{"formula": "BaGeTeO6", "sg": "P-6c2", "xc": "r2SCAN", "conventional cell volume (Z = 2) [Å³]": 263.5}
{"formula": "Hg3Ta2(SO4)F10", "sg": "Fdd2, #43", "xc": "r²SCAN+rVV10", "conventional cell volume [Å³]": 2490, "number of formula units Z": 8}
{"formula": "ordered Sn0.25Si0.75", "sg": "P-4m2, #115", "xc": "vdW-DF2", "conventional cell volume [Å³]": 103.0, "number of atoms in the cell": 4, "volume per atom [Å³]": 25.76}
{"formula": "ErIr2Si2", "sg": "I4/mmm", "xc": "r2SCAN", "conventional cell volume [Å³]": 161.6, "number of atoms in the cell": 10, "volume per atom [Å³]": 16.16}
{"formula": "PtNiAs", "sg": "P4/nmm, #129", "xc": "LAK", "conventional cell volume [Å³]": 88.78, "number of formula units Z": 2}
{"formula": "Rh2In2Sn", "sg": "P-3m1, #164", "xc": "optB86b-vdW", "conventional cell volume [Å³]": 96.24, "number of atoms in the cell": 5}
{"formula": "tetragonal germanium disulfide", "sg": "I-42d, #122", "xc": "optB88-vdW", "conventional cell volume (Z = 4) [Å³]": 283.6}
{"formula": "LiBaP", "sg": "P-6m2", "xc": "AM05", "conventional cell volume [Å³]": 74.34, "number of formula units Z": 1, "volume per atom [Å³]": 24.78}